DFT results

## FeNi2 (space group Pnma)
r²SCAN results
per-atom electron population of the occupied Fe(3d) states: 6.6
EF-referenced center of mass of the occupied Fe 3d partial DOS: -3.58 eV
per-atom electron population of the occupied Ni(3d) states: 8.8
EF-referenced center of mass of the occupied Ni 3d partial DOS: -2.49 eV

## Ag₂TeS₃ (space group Cmc2₁, no. 36)
r²SCAN+rVV10 results
band gap pressure coefficient: -23.7 meV/GPa
calculated band-gap deformation potential dE_g/d ln V: 0.70 eV
calculated derivative of the smallest direct gap with respect to ln V: -1.89 eV
bulk modulus of elasticity: 29.6 GPa